First-principles data

compound, space group, theory, result
InBiV2O8, I-4m2, PBEsol, unit cell volume 316.7 Å³; number of atoms in the cell 24
Cu2VO5, No. 58, HSE06, unit cell volume 428.2 Å³; number of formula units Z 4